Calculated properties

## ScInN2 (scandium indium nitride) (P-4m2)
WC results
calculated band gap: 1.24 eV